Calculated properties

Zr4GaC2S in P-6m2, no. 187
functional: r²SCAN
Re(ε) at 633 nm: 2.0
dielectric loss factor ε″ at 633 nm wavelength: 15

BaCoZnP in P4/nmm
functional: r2SCAN+rVV10
Re(ε) at 633 nm: -5.9
dielectric loss factor ε″ at 633 nm wavelength: 8.9

Nb10Ge6S in P-31m, no. 162
functional: r²SCAN
Re(ε) at 633 nm: -3.9
dielectric loss factor ε″ at 633 nm wavelength: 22

Ag2Au9Ga4 in P-3m1, no. 164
functional: r²SCAN
Re(ε) at 633 nm: -17
dielectric loss factor ε″ at 633 nm wavelength: 9.9